{"formula": "A15 AuZr₃", "sg": "No. 223", "xc": "LAK", "unit-cell volume (Z = 2) [Å³]": 175.8}
{"formula": "AuPd₃Sn₂", "sg": "No. 164", "xc": "MS0", "unit-cell volume [Å³]": 100.9, "number of formula units Z": 1, "volume per atom [Å³]": 16.82}
{"formula": "CsCl-type HgMn", "xc": "GGA-PBE", "unit-cell volume [Å³]": 36.24, "number of formula units Z": 1}
{"formula": "HgSe₃TeZn₃", "sg": "No. 6", "xc": "AM05", "unit-cell volume [Å³]": 203.8, "number of formula units Z": 1}
{"formula": "GaKSe₂", "sg": "No. 15", "xc": "r2SCAN+rVV10", "unit-cell volume (Z = 4) [Å³]": 465.1}
{"formula": "K3MgZn2As3O12", "sg": "C2", "xc": "GGA-PBEsol", "unit-cell volume [Å³]": 726.6, "number of formula units Z": 2, "volume per atom [Å³]": 17.30}
{"formula": "AsNiY", "sg": "No. 194", "xc": "GGA-PBEsol", "unit-cell volume [Å³]": 105.9, "number of atoms in the cell": 6}
{"formula": "HfSe₃TeTi", "sg": "No. 8", "xc": "r2SCAN+rVV10", "unit-cell volume [Å³]": 301.9, "number of formula units Z": 2}
{"formula": "Ti2ZrMoC4", "sg": "Pmmm", "xc": "r2SCAN meta-GGA", "unit-cell volume (8 atoms) [Å³]": 87.08}
{"formula": "Al₂CCoTa₃", "sg": "No. 227", "xc": "GGA-PBE", "unit-cell volume [Å³]": 1564, "number of formula units Z": 16}
{"formula": "Br₂Cs₂ORb₂", "sg": "No. 139", "xc": "vdW-DF2", "unit-cell volume (14 atoms) [Å³]": 606.9}
{"formula": "HfO₄Sr₂", "sg": "No. 55", "xc": "r2SCAN meta-GGA", "unit-cell volume [Å³]": 207.8, "number of formula units Z": 2, "volume per atom [Å³]": 14.84}
{"formula": "FeNiV₆", "sg": "No. 200", "xc": "r2SCAN meta-GGA", "unit-cell volume (8 atoms) [Å³]": 99.60}
{"formula": "CrKS₂", "sg": "No. 164", "xc": "r2SCAN meta-GGA", "unit-cell volume [Å³]": 82.27, "number of atoms in the cell": 4}
{"formula": "A15 SiV₃", "sg": "No. 223", "xc": "GGA-PBEsol", "unit-cell volume (8 atoms) [Å³]": 100.5, "volume per atom [Å³]": 12.56}
{"formula": "Cs₂Te₃", "sg": "No. 36", "xc": "PET-OMAD-S (machine-learned potential)", "unit-cell volume [Å³]": 846.5, "number of atoms in the cell": 20, "volume per atom [Å³]": 42.32}
{"formula": "BGa₂Sb₃", "sg": "No. 156", "xc": "PET-MAD-S 1.6 (machine-learned potential)", "unit-cell volume (Z = 1) [Å³]": 150.5, "volume per atom [Å³]": 25.08}
{"formula": "Ir₂NiSn", "sg": "No. 123", "xc": "r2SCAN meta-GGA", "unit-cell volume [Å³]": 58.45, "number of formula units Z": 1}
{"formula": "AlAuS₂", "sg": "No. 122", "xc": "r2SCAN+D3(BJ)", "unit-cell volume [Å³]": 327.2, "number of formula units Z": 4, "volume per atom [Å³]": 20.45}
{"formula": "CGe₃", "sg": "No. 156", "xc": "RPBE+D3", "unit-cell volume [Å³]": 144.5, "number of formula units Z": 2}
{"formula": "As₂Ga₃P", "sg": "No. 186", "xc": "PET-MAD-S 1.6 (machine-learned potential)", "unit-cell volume [Å³]": 263.3, "number of atoms in the cell": 12}
{"formula": "F₆HgRb₂", "sg": "No. 225", "xc": "PET-MAD-S 1.6 (machine-learned potential)", "unit-cell volume [Å³]": 650.2, "number of atoms in the cell": 36, "volume per atom [Å³]": 18.06}
{"formula": "TiMnPt2", "sg": "Fm-3m", "xc": "r2SCAN meta-GGA", "unit-cell volume [Å³]": 246.9, "number of formula units Z": 4}
{"formula": "CuMgS₂", "sg": "No. 187", "xc": "MACE-MPA-0 (machine-learned potential)", "unit-cell volume (Z = 3) [Å³]": 237.8}
{"formula": "Zr2As2O", "sg": "C2/m", "xc": "MACE-MPA-0 (machine-learned potential)", "unit-cell volume (20 atoms) [Å³]": 403.4}
{"formula": "CCa₂Ni₆Si", "sg": "No. 166", "xc": "r2SCAN meta-GGA", "unit-cell volume (hexagonal axes) [Å³]": 409.4, "number of formula units Z": 3}
{"formula": "As₆Hf₄PbSn", "sg": "No. 121", "xc": "rev-vdW-DF2", "unit-cell volume [Å³]": 504.3, "number of atoms in the cell": 24}
{"formula": "RbKSSe", "sg": "P3m1", "xc": "GGA-PBEsol", "unit-cell volume [Å³]": 133.6, "number of atoms in the cell": 4}
{"formula": "CaO₆Ta₂", "sg": "No. 147", "xc": "PBE0", "unit-cell volume [Å³]": 120.5, "number of formula units Z": 1, "volume per atom [Å³]": 13.39}
{"formula": "SiSn", "sg": "No. 225", "xc": "r2SCAN meta-GGA", "unit-cell volume [Å³]": 177.4, "number of formula units Z": 4}
{"formula": "AgBr₄Na", "sg": "No. 14", "xc": "HSEsol", "unit-cell volume [Å³]": 359.2, "number of formula units Z": 2}
{"formula": "Fe₃Zn", "sg": "No. 187", "xc": "MACE-MPA-0 (machine-learned potential)", "unit-cell volume (4 atoms) [Å³]": 48.23}